Calculated properties

[HSE06] FeCu3 (I4/mmm, No. 139) (remark: another spin order may be lower): net magnetic moment = 3.45 μB/formula unit
[r2SCAN] Co5Rh16Ge7 (P4/mmm, No. 123): net magnetic moment = 15.20 μB/formula unit
[PBEsol] Li9Hg (R-3m, No. 166): net magnetic moment = 0.00 μB/formula unit
[r2SCAN] SrTaRh2 (P4/mmm, No. 123): net magnetic moment = 0.00 μB/formula unit
[r2SCAN] Ni3TeO6 (Pc): net magnetic moment = 2.0 μB/formula unit
[r2SCAN] CuZnAl (F-43m): net magnetic moment = 0.00 μB/formula unit
[r2SCAN] Cu7Al16 (Fm-3m, No. 225): net magnetic moment = 0.00 μB/formula unit
[HSE06] Sc2ZrIrPt2Sb3 (Imm2, No. 44): net magnetic moment = 0.00 μB/formula unit
[r2SCAN] Al5C3N (R-3m, No. 166): net magnetic moment = 0.00 μB/formula unit
[r²SCAN+U] Ag3FeSc3RhO9 (P3m1, No. 156) (remark: the magnetic order is undecided): net magnetic moment = 1.67 μB/formula unit
[r2SCAN] Zr3Cu4Cd (P4/mmm, No. 123): net magnetic moment = 0.00 μB/formula unit
[PBEsol] PbCo2F6 (P-31m, No. 162) (remark: another spin order may be lower): net magnetic moment = 6.00 μB/formula unit
[r²SCAN+rVV10] SrSnAs2 (R-3m): net magnetic moment = 0.00 μB/formula unit
[HSE06] BeAl2Ta2O9 (R-3c): net magnetic moment = 0.00 μB/formula unit
[r²SCAN+rVV10] CsYbBr3 (Pm-3m, No. 221): net magnetic moment = 0.00 μB/formula unit
[HSE06] MnSn2O5 (Cmcm, No. 63): net magnetic moment = 0.00 μB/formula unit
[revTPSS] NaRhPb2 (Cmcm, No. 63): net magnetic moment = 0.00 μB/formula unit
[r2SCAN] Y2Fe17C2 (C2/m, No. 12): net magnetic moment = 41.94 μB/formula unit
[r²SCAN+rVV10] Rb3HgF5 (P6_3/mcm, No. 193): net magnetic moment = 0.00 μB/formula unit
[r2SCAN] Mg6SeS5 (C2/m): net magnetic moment = 0.00 μB/formula unit
[revTPSS] HfVCSi (R3m, No. 160) (remark: another spin order may be lower): net magnetic moment = 0.57 μB/formula unit
[r2SCAN] Ti2CdN (P6_3/mmc, No. 194): net magnetic moment = 0.00 μB/formula unit
[r2SCAN] ReSiP (I4mm, No. 107): net magnetic moment = 0.00 μB/formula unit
[r²SCANh] SrC2N4H2 (C2/c, No. 15): net magnetic moment = 0.00 μB/formula unit